formula  symmetry  system  method  result
Al4N3F3  #5  -  PBE+D3(BJ)  conduction-band effective mass 0.36 m0
neodymium aluminum germanide (NdAl2Ge2)  #164  -  PBEsol, harmonic  PBEsol highest phonon frequency ω_max 307 cm^-1; PBEsol minimum phonon frequency ω_min (negative if imaginary, otherwise set to 0) 0 cm^-1; softest optical mode frequency at q = 0 in GGA-PBEsol (negative if unstable) 105 cm^-1; normalized first moment of the Ge partial phonon DOS (PBEsol) 162 cm^-1; 1D u_rms (Ge, 298 K, PBEsol) 0.087 Å; 1D u_rms (Ge, 0 K, PBEsol) 0.0421 Å
rocksalt ZrB  -  -  DFT-LDA  density of states within about 0.2 eV of the Fermi energy 0.571 states/eV per atom; Fermi-surface average of vF 6.501 10⁵ m/s; isotropically averaged Drude plasma energy 6.852 eV; ⟨ρλ⟩ (orientational average) 7.108 10⁻¹⁶ Ω m²
thallium aluminum indium selenide (Tl2AlInSe4)  #121  (1 0 0) slab, t_film = 12.0 Å  r²SCAN  calculated bandgap energy 1.23 eV